Calculated properties

r2SCAN gives Eu5(BO3)3Cl in C2221 an O 2p orbital occupancy per atom of 4.9, an occupied O 2p band center relative to the valence band maximum of -6.44 eV, a Cl 3p orbital occupancy per atom of 5.3 and an occupied Cl 3p band center relative to the valence band maximum of -6.60 eV. r2SCAN gives TiRhPtCu in F-43m a Ti 3d orbital occupancy per atom of 2.7, an occupied Ti 3d band center relative to the Fermi level of -3.10 eV, a Rh 4d orbital occupancy per atom of 8.4, an occupied Rh 4d band center relative to the Fermi level of -3.00 eV, a Pt 5d orbital occupancy per atom of 9.0 and an occupied Pt 5d band center relative to the Fermi level of -4.33 eV. r2SCAN+rVV10 gives tetragonal Au2BaTe2 in I41/amd a Ba 5p orbital occupancy per atom of 6.0, an occupied Ba 5p band center relative to the valence band maximum of -13.25 eV, an Au 5d orbital occupancy per atom of 9.8, an occupied Au 5d band center relative to the valence band maximum of -2.97 eV, a Te 5s orbital occupancy per atom of 1.8 and an occupied Te 5s band center relative to the valence band maximum of -10.87 eV. r2SCAN+rVV10 predicts that BaGd2Se4 in Pnma has a Ba 5p orbital occupancy per atom of 6.0, an occupied Ba 5p band center relative to the valence band maximum of -12.47 eV, a Gd 5d orbital occupancy per atom of 1.8, a Gd 4f orbital occupancy per atom of 7.1, an occupied Gd 4f band center relative to the valence band maximum of -4.53 eV and a Se 4p orbital occupancy per atom of 4.9. r2SCAN gives monoclinic ZrPbGeO5 in C2/c a Pb 6s orbital occupancy per atom of 1.9, an occupied Pb 6s band center relative to the valence band maximum of -5.32 eV, a Pb 6p orbital occupancy per atom of 0.8, an occupied Pb 6p band center relative to the valence band maximum of -3.16 eV, a Zr 4d orbital occupancy per atom of 1.7 and an occupied Zr 4d band center relative to the valence band maximum of -3.51 eV. r2SCAN gives TlTaSi3O9 in P-6c2 a Si 3p orbital occupancy per atom of 0.9, an occupied Si 3p band center relative to the valence band maximum of -4.59 eV, an O 2p orbital occupancy per atom of 5.1 and an occupied O 2p band center relative to the valence band maximum of -2.80 eV. r2SCAN gives Yb2Ti2O7 in Fd-3m an O 2p orbital occupancy per atom of 4.9 and an occupied O 2p band center relative to the valence band maximum of -2.62 eV. r2SCAN gives trigonal TlCs3Te2O8 in P-3m1 a Cs 5p orbital occupancy per atom of 5.9, an occupied Cs 5p band center relative to the valence band maximum of -6.22 eV, a Tl 6s orbital occupancy per atom of 1.8, an occupied Tl 6s band center relative to the valence band maximum of -2.12 eV, a Tl 6p orbital occupancy per atom of 0.5 and an occupied Tl 6p band center relative to the valence band maximum of -3.61 eV. r2SCAN predicts that orthorhombic Ru2NbSc in Pmma has a Sc 3d orbital occupancy per atom of 1.8, an occupied Sc 3d band center relative to the Fermi level of -2.43 eV, a Nb 4d orbital occupancy per atom of 4.0, an occupied Nb 4d band center relative to the Fermi level of -3.39 eV, a Ru 4d orbital occupancy per atom of 7.4 and an occupied Ru 4d band center relative to the Fermi level of -2.85 eV. r2SCAN predicts that monoclinic Zn2ScLa6 in C2/m has a Zn 3d orbital occupancy per atom of 9.9 and an occupied Zn 3d band center relative to the Fermi level of -7.13 eV. r2SCAN gives tetragonal Al4IrNpSi2 in P4/mmm a Np 6d orbital occupancy per atom of 2.4, an occupied Np 6d band center relative to the Fermi level of -3.60 eV, a Np 5f orbital occupancy per atom of 4.3, an occupied Np 5f band center relative to the Fermi level of -1.01 eV, an Ir 5d orbital occupancy per atom of 8.3 and an occupied Ir 5d band center relative to the Fermi level of -3.66 eV. r2SCAN predicts that monoclinic ZnCm2TiO6 in P21/c has a Ti 3d orbital occupancy per atom of 1.9, an occupied Ti 3d band center relative to the valence band maximum of -3.44 eV, an O 2p orbital occupancy per atom of 4.9 and an occupied O 2p band center relative to the valence band maximum of -2.58 eV.